DFT results

crystal, space group, theory, remark, result
CrMo₄GeB₂, I4/mcm, DFT-r2SCAN, -, conventional cell volume (32 atoms) 396.5 Å³
Nb2Re, I4/mmm, DFT-r2SCAN, -, conventional cell volume 100.8 Å³; number of atoms in the cell 6
PtFeGeSi, P2₁, DFT-PBE, doubtful, volume of the conventional unit cell (Z = 2) 109.4 Å³
NiCrAs, Pnma, DFT-PBE, -, cell volume V (Z = 4) 160.7 Å³
AgPd₂V, P4/mmm, DFT (LDA), -, conventional cell volume (4 atoms) 56.76 Å³
Cu₂Ba₃As₄, C2/m, PET-OMat-S (machine-learned potential), -, unit cell volume 503.6 Å³; number of atoms in the cell 18; volume per atom 27.98 Å³
ScInS2, P63/mmc, DFT-r2SCAN, -, unit cell volume (Z = 2) 180.2 Å³
AgRhSr₂, Amm2, DFT-r2SCAN, -, unit cell volume 225.0 Å³; number of formula units Z 2